DFT results

## CH6MnN10 [P21/c]
r2SCAN+rVV10 results
stiffness coefficient c$_{46}$: 3.2 GPa

## RaSr$_2$Mn$_2$Si$_4$O$_{14}$ [C2]
r2SCAN+U results
stiffness coefficient c$_{11}$: 180 GPa
stiffness coefficient c$_{12}$: 69.0 GPa
stiffness coefficient c$_{13}$: 60.1 GPa
stiffness coefficient c$_{22}$: 218 GPa
stiffness coefficient c$_{23}$: 60.8 GPa
stiffness coefficient c$_{33}$: 169 GPa

## C4H10Cl4O2W [Cc]
r2SCAN+rVV10 results
stiffness coefficient c$_{44}$: 5.9 GPa
stiffness coefficient c$_{55}$: 5.4 GPa
stiffness coefficient c$_{66}$: 5.2 GPa
stiffness coefficient c$_{15}$: 0.7 GPa
stiffness coefficient c$_{25}$: 1.1 GPa
stiffness coefficient c$_{35}$: 0.3 GPa

## lithium superoxide [P2$_1$/c]
r²SCAN results
stiffness coefficient c$_{46}$: 7.4 GPa

## Co$_3$Zn$_2$Ge [C2/m]
r²SCAN results
stiffness coefficient c$_{11}$: 282 GPa
stiffness coefficient c$_{12}$: 110 GPa
stiffness coefficient c$_{13}$: 67.8 GPa
stiffness coefficient c$_{22}$: 296 GPa
stiffness coefficient c$_{23}$: 76.5 GPa
stiffness coefficient c$_{33}$: 312 GPa

## cobalt monoboride [Cmcm]
r²SCAN results
stiffness coefficient c$_{11}$: 411 GPa
stiffness coefficient c$_{12}$: 200 GPa
stiffness coefficient c$_{13}$: 231 GPa
stiffness coefficient c$_{22}$: 561 GPa
stiffness coefficient c$_{23}$: 201 GPa
stiffness coefficient c$_{33}$: 482 GPa

## Ag$_3$SbF$_{12}$ [P-1]
r²SCAN results
stiffness coefficient c$_{44}$: 7.9 GPa
stiffness coefficient c$_{55}$: 6.8 GPa
stiffness coefficient c$_{66}$: 19.0 GPa
stiffness coefficient c$_{14}$: 1.3 GPa
stiffness coefficient c$_{15}$: -3.2 GPa
stiffness coefficient c$_{16}$: 0.2 GPa

## Sr₂Pb₂HoCu₃O₈ [#14]
r²SCAN results
stiffness coefficient c$_{46}$: 0.0 GPa

## (H3O)F [Pnma]
r2SCAN+rVV10 results
stiffness coefficient c$_{44}$: 22.3 GPa
stiffness coefficient c$_{55}$: 11.7 GPa
stiffness coefficient c$_{66}$: 7.1 GPa

## KMn(CO$_3$)F [P-6c2]
r2SCAN+U results
stiffness coefficient c$_{11}$: 79.2 GPa
stiffness coefficient c$_{12}$: 39.1 GPa
stiffness coefficient c$_{13}$: 32.3 GPa
stiffness coefficient c$_{33}$: 105 GPa
stiffness coefficient c$_{44}$: 16.4 GPa

## GeP$_2$S$_6$ [R3]
r2SCAN+rVV10 and r2SCAN results
stiffness coefficient c$_{15}$: 2.1 GPa

## GeSiSe3 [C2/m]
r2SCAN+rVV10 results
stiffness coefficient c$_{46}$: -7.1 GPa

## Cd$_2$BeO$_3$ [Cmc2$_1$]
r²SCAN results
stiffness coefficient c$_{44}$: 55.5 GPa
stiffness coefficient c$_{55}$: 43.1 GPa
stiffness coefficient c$_{66}$: 32.0 GPa

## C$_9$H$_{10}$O$_2$ [P2$_1$]
r2SCAN+rVV10 results
stiffness coefficient c$_{44}$: 7.1 GPa
stiffness coefficient c$_{55}$: 6.8 GPa
stiffness coefficient c$_{66}$: 6.9 GPa
stiffness coefficient c$_{15}$: -0.2 GPa
stiffness coefficient c$_{25}$: 3.3 GPa
stiffness coefficient c$_{35}$: -2.5 GPa

## CuGe$_3$P$_4$ [Pmn2$_1$]
r²SCAN results
stiffness coefficient c$_{11}$: 157 GPa
stiffness coefficient c$_{12}$: 62.7 GPa
stiffness coefficient c$_{13}$: 56.6 GPa
stiffness coefficient c$_{22}$: 133 GPa
stiffness coefficient c$_{23}$: 31.5 GPa
stiffness coefficient c$_{33}$: 162 GPa

## AgCuIn$_{10}$S$_{16}$ [P-4m2]
r²SCAN results
stiffness coefficient c$_{11}$: 118 GPa
stiffness coefficient c$_{12}$: 39.5 GPa
stiffness coefficient c$_{13}$: 65.3 GPa
stiffness coefficient c$_{33}$: 92.1 GPa
stiffness coefficient c$_{44}$: 38.6 GPa
stiffness coefficient c$_{66}$: 13.6 GPa